{"formula": "CaAg₂", "sg": "Cmcm, orthorhombic", "xc": "r²SCAN", "electric field gradient (EFG) Vzz at calcium nuclei [×10²¹ V/m²]": -0.97, "Ca quadrupolar asymmetry parameter ηQ": 0.26, "unsigned quadrupole coupling constant (QCC) of Ca [MHz]": 0.959, "maximum calcium nuclear quadrupole resonance (NQR) frequency [MHz]": 0.204}
{"formula": "PbSnTe₂", "sg": "R-3m, rhombohedral", "case": "start: r²SCAN", "xc": "GW (G₀W₀@r²SCAN)", "theoretical electronic band gap [eV]": 0.7}
{"formula": "Ba₃Co₂Sn₇", "sg": "Cmmm, orthorhombic", "xc": "r²SCAN", "number of electrons in occupied 5p states per Ba atom": 6.0, "mean energy of the filled barium 5p states measured from the Fermi level [eV]": -13.42, "number of electrons in occupied 3d states per Co atom": 7.9, "mean energy of the filled cobalt 3d states measured from the Fermi level [eV]": -1.95, "number of electrons in occupied 5s states per Sn atom": 1.6, "mean energy of the filled tin 5s states measured from the Fermi level [eV]": -7.04}
{"formula": "ZnBeSi₂N₄", "sg": "Pc, monoclinic", "xc": "r²SCAN", "theoretical minimum vertical gap between the valence and conduction bands [eV]": 4.89}
{"formula": "CaZn₂", "sg": "P6/mmm, hexagonal", "xc": "r²SCAN", "unsigned quadrupole coupling constant (QCC) of Zn [MHz]": 22.5, "maximum zinc nuclear quadrupole resonance (NQR) frequency [MHz]": 6.74}
{"formula": "Fr3GaO3", "sg": "C2/m", "xc": "r²SCAN+rVV10", "⟨V_Bader⟩(Fr) [Å^3]": 36.2, "⟨V_Bader⟩(Ga) [Å^3]": 9.7, "⟨V_Bader⟩(O) [Å^3]": 17.8}
{"formula": "Na₂AuP", "sg": "Cmcm, orthorhombic", "xc": "HSE06", "formation energy with respect to competing phases [meV atom⁻¹]": 7}
{"formula": "CsRb₂Co₃F₉", "sg": "C2, monoclinic", "xc": "PBE+U", "a [Å]": 10.65, "b lattice parameter [Å]": 6.156, "unit-cell edge length c [Å]": 8.393, "angle between the a and c axes of the conventional cell [deg]": 115.2}
{"formula": "Ga4GeSb2Te", "sg": "I-42m", "xc": "r²SCAN+rVV10", "constant-volume specific heat (Cv, 298 K) [kJ/(kg K)]": 0.262}
{"formula": "tin hexaselenohypodiphosphate (Sn₂P₂Se₆)", "sg": "P2₁/c, monoclinic", "case": "temperature: 600, bands: hse06, carriers: electrons, doping: 19", "xc": "strained cells' levels (r²SCAN, without spin-orbit coupling)", "deformation potential Ξ of the conduction band [eV]": 0.8}
{"formula": "B2 PrMg(100)/stannite Ag₂ZnSnS₄(001)", "xc": "r²SCAN+rVV10 with HSE06 band edges", "remark": "this method failed a lab check: a barrier's change between two metals on one substrate; 4f levels left out", "electron Schottky barrier [eV]": 0.43, "hole Schottky barrier [eV]": 0.89}
{"formula": "Ag₂HgGeTeS₃", "sg": "Cm, monoclinic", "xc": "HSE06 with spin–orbit coupling", "intrinsic S(600 K) along the σ_max axis [μV K⁻¹]": -164, "intrinsic S(900 K) along the σ_max axis [μV K⁻¹]": -92, "600 K undoped thermopower along the axis of second-highest σ [μV K⁻¹]": -561, "900 K undoped thermopower along the axis of second-highest σ [μV K⁻¹]": -395, "Seebeck coefficient α without doping (third most conductive axis, T = 600 K) [μV K⁻¹]": -634, "Seebeck coefficient α without doping (third most conductive axis, T = 900 K) [μV K⁻¹]": -434}
{"formula": "Pb(001)/SnO₂(100) stack", "xc": "r²SCAN+rVV10", "remark": "this method failed a lab check: a work of adhesion's change between two substrates", "reversible work per unit area to separate the interface into two free surfaces [J m⁻²]": 0.71, "interfacial work of adhesion (bounded above by 2γ of the metal) [J m⁻²]": 0.71, "wetting angle [deg]": 58}
{"formula": "Mg₄LaY", "sg": "F-43m, cubic", "xc": "HSE03", "electronic DOS in a window of about ±0.2 eV centered on the Fermi energy [states/eV per atom]": 0.847}
{"formula": "NiPtSbO₆", "sg": "P4₂nm, tetragonal", "xc": "r²SCAN+U", "C11 [GPa]": 255, "C12 [GPa]": 189, "C13 [GPa]": 151, "C33 [GPa]": 441, "C44 [GPa]": 92.0, "C66 [GPa]": 188}
{"formula": "Au(110) contact to 1L MoSSe (Se side down)", "xc": "r²SCAN+rVV10 with HSE06 band edges", "remark": "this method failed a lab check: a barrier's change between two contacts, against spectra", "electron Schottky barrier [eV]": 0.740, "hole Schottky barrier [eV]": 1.21}
{"formula": "Ca₃BiTe₄", "sg": "I4/mmm, tetragonal", "xc": "r²SCAN+rVV10", "shortest Bi–Te distance [Å]": 3.15, "shortest Ca–Te distance [Å]": 3.16}
{"formula": "(110)-oriented half-Heusler HfRhAs surface", "case": "12.7 Å film", "xc": "r²SCAN", "average nearest-neighbor distance [Å]": 2.564, "extent of the slab's atomic coordinates along the surface normal [Å]": 10.80, "shortest nearest-neighbor distance [Å]": 2.501}
{"formula": "Fr₄RbBr₄", "sg": "I4/m, tetragonal", "xc": "r²SCAN+rVV10", "net μ_spin (SOC) [μB per formula unit]": 0.95}
{"formula": "CuTi₂As₃", "sg": "P-4m2, tetragonal", "xc": "HSE06", "lowest optical-branch frequency at the BZ center (negative for an imaginary mode) [cm^-1]": 83.79}
{"formula": "In2GaNpBr6", "sg": "R3", "xc": "r²SCAN+rVV10", "mean atomic volume [Å³ per atom]": 35}
{"formula": "CaMg2Ir", "sg": "Cmcm", "case": "In substituting for Mg, 1 in 16", "xc": "optB88-vdW", "electronic DOS in a window of about ±0.4 eV centered on the Fermi energy [states/eV per atom]": 0.443}
{"formula": "Ba₂Pd₅Ge₄", "sg": "Cmce, orthorhombic", "xc": "r²SCAN", "bulk modulus B0 [GPa]": 84}
{"formula": "CoOs(NH₃)₆(SCN)₆", "sg": "P-1, triclinic", "xc": "r²SCAN+rVV10", "electric field gradient (EFG) Vzz at cobalt nuclei [×10²¹ V/m²]": 0.88, "Co quadrupolar asymmetry parameter ηQ": 0.47, "unsigned quadrupole coupling constant (QCC) of Co [MHz]": 8.98, "maximum cobalt nuclear quadrupole resonance (NQR) frequency [MHz]": 1.88}
{"formula": "Ta₃VC₂As₂", "sg": "P3m1, trigonal", "xc": "r²SCAN", "resistivity × MFP, worst axis [×10⁻¹⁶ Ω m²]": 13.7}
{"formula": "ZrNb₂C₂", "sg": "R-3m, rhombohedral", "xc": "r²SCAN, with independent particles", "film extinction coefficient at 365 nm": 2.33, "n_film(365 nm)": 2.73}
{"formula": "Ca₅CuZn₄", "sg": "P4/mmm, tetragonal", "xc": "r²SCAN", "real part of the dielectric function at 633 nm": -3.3, "imaginary part of the dielectric function at 633 nm": 5.6}
{"formula": "Nb₂FeIr₅", "sg": "Amm2, orthorhombic", "xc": "r²SCAN", "theoretical band gap with SOC [eV]": 0.00}
{"formula": "YAu₂Ga₃", "sg": "C2/m, monoclinic", "xc": "r²SCAN", "mean atomic volume [Å³ per atom]": 19}
{"formula": "Cr₃SeI₄Cl₃", "sg": "P3m1, trigonal", "xc": "r²SCAN+U+rVV10", "electric field gradient (EFG) Vzz at chromium nuclei [×10²¹ V/m²]": -0.62, "Cr quadrupolar asymmetry parameter ηQ": 0.30, "unsigned quadrupole coupling constant (QCC) of Cr [MHz]": 2.24, "maximum chromium nuclear quadrupole resonance (NQR) frequency [MHz]": 1.13, "electric field gradient (EFG) Vzz at selenium nuclei [×10²¹ V/m²]": -6.73, "Se quadrupolar asymmetry parameter ηQ": 0.00}
{"formula": "VTl₂F₄", "sg": "I4/mmm, tetragonal", "case": "+2.4% biaxial strain in the (001) plane, other dimensions held", "xc": "AM05+U", "theoretical electronic band gap [eV]": 0.4}
{"formula": "V₃W₃Ge₂", "sg": "R32, rhombohedral", "xc": "r²SCAN", "real part of the dielectric function at 633 nm": 6.3, "imaginary part of the dielectric function at 633 nm": 35}